DFT results

formula  symmetry  system  theory  remark  result
LaNi2AsN  #63  -  PBEsol  -  volume 14 A^3/atom
La5YCo3 intermetallic  #12  -  r2SCAN  -  dNN(La–Co) 2.64 Å; dNN(Y–Co) 2.72 Å
Tl2ThCl6 (thallium thorium chloride)  #14  -  r²SCAN+rVV10  -  main component Vzz of the EFG tensor at Tl -2.65 ×10²¹ V/m²; ηQ(Tl) 0.54; main component Vzz of the EFG tensor at Th 3.31 ×10²¹ V/m²; ηQ(Th) 0.96; absolute value of the nuclear quadrupole coupling constant of thorium 249 MHz; highest nuclear quadrupole resonance frequency of thorium 66.2 MHz
Mg2RuCoSb2 (magnesium ruthenium cobalt antimonide)  #15  copper replacing cobalt (CuCo), 1/4 substitution  r2SCAN  -  density of states within about 0.4 eV of the Fermi energy 0.479 states/eV per atom; spin polarization around the Fermi energy 0.20 %; net spin magnetisation per cell 3.055 μB; largest atomic spin magnetic moment 1.278 μB
Ca2InGaO5 (calcium indium gallium oxide)  #36  -  r2SCAN  -  largest linear electro-optic coefficient 1.90 pm/V; largest EO figure of merit n³r 13.4 pm/V; largest electro-optic n³r normalised to the permittivity along the field 1.18 pm/V
BaAg2Ga intermetallic  #166  -  r2SCAN  -  Im ε_inter at ħω = 0.5 eV 50; Im ε_inter at ħω = 0.75 eV 28; Im ε_inter at ħω = 1 eV 20; Im ε_inter at ħω = 1.25 eV 15; Im ε_inter at ħω = 1.5 eV 17; Im ε_inter at ħω = 2 eV 8.7
Ba2Cu2ThS5  C2/m  holes  HSE06 + SOC  -  Seebeck coefficient (1e+18 cm⁻³ doping, 300 K) 596 μV K⁻¹; Seebeck coefficient (1e+19 cm⁻³ doping, 300 K) 400 μV K⁻¹; Seebeck coefficient (1e+20 cm⁻³ doping, 300 K) 219 μV K⁻¹; Seebeck coefficient (1e+21 cm⁻³ doping, 300 K) 79 μV K⁻¹
Ba3MgO (barium magnesium oxide)  #221  -  LDA  -  density of states within about 0.2 eV of the Fermi energy 1.018 states/eV per atom
Al5P2Sb3  Imm2  -  HSE06  -  theoretical band gap Eg 1.0 eV
Y3Au3Sb4 (yttrium gold antimonide)  #220  temperature: 600, bands: hse06, carriers: holes, doping: 19  AMSET without the carriers' screening of phonons (r²SCAN's bands fitted to HSE06's, with spin-orbit coupling)  -  μh (AMSET, 600 K) 27 cm²/Vs; AMSET hole mobility along the second-best axis at 600 K 27 cm²/Vs; fraction of hole scattering due to polar phonons in the pure crystal at 600 K 91 %; polar optical phonon scattering rate of holes in the pure crystal at 600 K 41.3 per ps; μh (p = 10¹⁹ cm⁻³, 600 K, AMSET) 24 cm²/Vs; AMSET electrical conductivity at 600 K for a hole concentration of 10¹⁹ cm⁻³ 38 S/cm
MgZnSe2  Cm  neutral Zn vacancy (site 3 of 3), 24-atom cell, from the pure elements  PBEsol  doubtful: it relaxed to a cell whose proportions differ from the given one's by over 8%  formation enthalpy 3.5 eV
HgCd3Se4  Pmn21  Li on Hg's site  HSE06  -  (0/−1) charge transition level above the VBM 0.05 eV; (0/−1) charge transition level below the CBM 1.09 eV
GaN/Al0.3125Ga0.6875N on GaN(0001)  -  -  HSE06 + SOC  this method failed a lab check: barrier for holes  valence band lineup (first layer measured from the second layer) 0.241 eV
rhombohedral germanium monotelluride  -  electrons in the conduction band  r²SCAN + SOC  The undoped crystal's own electrons and holes change the coefficient by 10 μV/K or more up to 10¹⁸ per cm³ at 600 K and up to 10¹⁹ at 900 K, and the second set's often at heavier doping and lower temperature too. Those values hang on the gap, and on giving electrons and holes the same relaxation time. r2SCAN usually makes a gap too narrow. HSE06 gives these bands a gap of 0.61 eV  Seebeck coefficient (1e+18 cm⁻³ doping, 300 K) -406 μV K⁻¹; Seebeck coefficient (1e+19 cm⁻³ doping, 300 K) -217 μV K⁻¹; Seebeck coefficient (1e+20 cm⁻³ doping, 300 K) -100 μV K⁻¹; Seebeck coefficient (1e+21 cm⁻³ doping, 300 K) -70 μV K⁻¹
C20H13ClO3  #2  -  r²SCAN+rVV10  -  energy above the convex hull 232 meV/atom; crystal binding energy relative to isolated atoms 5.38 eV atom⁻¹; ρ_calc 1.50 g/cm^3
PuGa4 intermetallic  #74  -  r2SCAN  -  lightness in the CIE L*a*b* color space 85; CIELAB a* 1; CIE b* 0.00; CIELAB chroma 1
CdGa4As4Se  R3m  holes  HSE06 + SOC  -  Seebeck coefficient (1e+18 cm⁻³ doping, 900 K) 588 μV K⁻¹; Seebeck coefficient (1e+19 cm⁻³ doping, 900 K) 396 μV K⁻¹; Seebeck coefficient (1e+20 cm⁻³ doping, 900 K) 220 μV K⁻¹; Seebeck coefficient (1e+21 cm⁻³ doping, 900 K) 101 μV K⁻¹
stannite Cu2CdGeTe4  -  vacant germanium site (VGe)  r²SCAN+rVV10 with HSE06 band edges  further charges may be stable  no. of unpaired electrons for defect charge +2 0.00; no. of unpaired electrons for defect charge -2 2; no. of unpaired electrons for defect charge -3 1
La6Ir2C (lanthanum iridium carbide)  #14  -  r2SCAN  -  La 5d partial density of states at the Fermi level per eV per La atom 0.96; La 4f partial density of states at the Fermi level per eV per La atom 0.087; Ir 5d partial density of states at the Fermi level per eV per Ir atom 0.30; C 2p partial density of states at the Fermi level per eV per C atom 0.26
CaMnF5 (calcium manganese fluoride)  #15  -  r²SCAN+U  -  average on-site plus induced spin moment μs per Mn 4 μB
Pd8AuP2  C2/m  -  r2SCAN  -  mean ε2 over 800–2500 nm (interband only, no Drude term) 37
CrO(AsO4)  #14  -  r²SCAN+U+rVV10  -  elastic shear modulus 57.2 GPa; E-modulus 136 GPa; Poisson coefficient 0.19; ρ_calc 4.41 g/cm^3; bulk modulus −V(∂P/∂V) 65.9 GPa; A^U 1.5
PdGeSeS2  C2/m  -  r²SCAN+rVV10  -  elastic shear modulus 13.1 GPa; E-modulus 34.1 GPa; Poisson coefficient 0.30; ρ_calc 4.77 g/cm^3; bulk modulus −V(∂P/∂V) 23.2 GPa; A^U 5.4
Rb2Co(H2P2O7)2·2H2O  #2  -  r²SCAN+U  -  per-axis rms displacement of Rb atoms from equilibrium at 298 K 0.161 Å; per-axis rms displacement of Co atoms from equilibrium at 298 K 0.112 Å; per-axis rms displacement of H atoms from equilibrium at 298 K 0.177 Å; per-axis rms displacement of P atoms from equilibrium at 298 K 0.113 Å; per-axis rms displacement of O atoms from equilibrium at 298 K 0.143 Å